First-principles data

formula & symmetry & case & method & remark & result \\
\hline
Al2GeTe4 & No. 82 & - & r2SCAN+SOC & The undoped crystal's own electrons and holes change the coefficient by 10 μV/K or more up to 10¹⁸ per cm³ at 600 K and up to 10¹⁹ at 900 K, and the second set's often at heavier doping and lower temperature too. Those values hang on the gap, and on giving electrons and holes the same relaxation time. r2SCAN usually makes a gap too narrow. HSE06 gives these bands a gap of 0.88 eV & Seebeck coefficient along a at zero doping and T = 600 K 87 μV/K; Seebeck coefficient along a at zero doping and T = 900 K 54 μV/K; intrinsic Seebeck coefficient along the c axis at 300 K 177 μV/K; intrinsic Seebeck coefficient along the c axis at 600 K 76 μV/K; intrinsic Seebeck coefficient along the c axis at 900 K 53 μV/K \\
VWMo2 & No. 123 & - & r2SCAN & - & distance between the nearest vanadium and molybdenum atoms 2.70 Å; distance between the nearest tungsten and molybdenum atoms 2.70 Å \\
C21H14NOP & No. 4 & - & r2SCAN+rVV10 & - & electron m* (∥ b) 11 m₀; electron m* at 6° relative to the a–b plane normal 36 m₀ \\
TiMo3Se3Te5 & No. 1 & point defect S_Se (next to 1 Mo and 2 Ti), substituted fraction x = 1/6 & PET-OMAD-S (machine-learned potential) & doubtful: it includes the strain energy of another functional's geometry & ΔE_sub -0.40 eV \\